DFT results

When FeSb3(PO4)6 (R3) is calculated with r2SCAN+U, the 3p-projected electron count per P site in the occupied bands is 1.1, the mean energy of the filled phosphorus 3p states measured from the valence band edge is -5.38 eV, the 2p-projected electron count per O site in the occupied bands is 5.1 and the mean energy of the filled oxygen 2p states measured from the valence band edge is -3.03 eV.

We ran DFT (r2SCAN) on Pd2SnTe (P-6m2) and found that its 5s-projected electron count per Te site in the occupied bands is 1.8, its mean energy of the filled tellurium 5s states measured from the Fermi level is -12.00 eV, its 5p-projected electron count per Te site in the occupied bands is 4.2 and its mean energy of the filled tellurium 5p states measured from the Fermi level is -3.77 eV.

We ran DFT (r2SCAN) on BaHo4Si5O17 (P21/m) and found that its 5p-projected electron count per Ba site in the occupied bands is 5.9, its mean energy of the filled barium 5p states measured from the valence band edge is -10.31 eV, its 5d-projected electron count per Ho site in the occupied bands is 1.2, its mean energy of the filled holmium 5d states measured from the valence band edge is -2.79 eV, its 3p-projected electron count per Si site in the occupied bands is 0.9 and its mean energy of the filled silicon 3p states measured from the valence band edge is -3.91 eV.

When CuGa2O4 (I41/amd) is calculated with r2SCAN+U, the 3d-projected electron count per Cu site in the occupied bands is 9.1, the mean energy of the filled copper 3d states measured from the valence band edge is -3.36 eV, the 4s-projected electron count per Ga site in the occupied bands is 0.5, the mean energy of the filled gallium 4s states measured from the valence band edge is -5.72 eV, the 4p-projected electron count per Ga site in the occupied bands is 0.7 and the mean energy of the filled gallium 4p states measured from the valence band edge is -3.71 eV.

When Sr4HfO6 (R-3c) is calculated with DFT (r2SCAN), the 5d-projected electron count per Hf site in the occupied bands is 1.8, the mean energy of the filled hafnium 5d states measured from the valence band edge is -2.31 eV, the 2p-projected electron count per O site in the occupied bands is 5.2 and the mean energy of the filled oxygen 2p states measured from the valence band edge is -1.27 eV.

We ran DFT (r2SCAN) on NdCdPO (R-3m) and found that its 2p-projected electron count per O site in the occupied bands is 4.9 and its mean energy of the filled oxygen 2p states measured from the valence band edge is -3.80 eV.

When Al2Mo3O12 (Pbcn) is calculated with DFT (r2SCAN), the 3p-projected electron count per Al site in the occupied bands is 0.6, the mean energy of the filled aluminum 3p states measured from the valence band edge is -4.35 eV, the 4d-projected electron count per Mo site in the occupied bands is 3.4, the mean energy of the filled molybdenum 4d states measured from the valence band edge is -3.84 eV, the 2p-projected electron count per O site in the occupied bands is 4.8 and the mean energy of the filled oxygen 2p states measured from the valence band edge is -2.19 eV.

We ran DFT (r2SCAN) on LaSc3 (Imm2) and found that its 5d-projected electron count per La site in the occupied bands is 2.9, its mean energy of the filled lanthanum 5d states measured from the Fermi level is -1.16 eV, its 4f-projected electron count per La site in the occupied bands is 0.1, its mean energy of the filled lanthanum 4f states measured from the Fermi level is -0.52 eV, its 3d-projected electron count per Sc site in the occupied bands is 1.7 and its mean energy of the filled scandium 3d states measured from the Fermi level is -0.79 eV.